Q: What does r2SCAN give for Cu3NbTe2S2 (Cmm2)?
A: The net moment per formula unit is 0.00 μB.

Task: estimate the r2SCAN result for Ti2Mn4Ga3C3 (C2/c).
Answer: net moment per formula unit 10.25 μB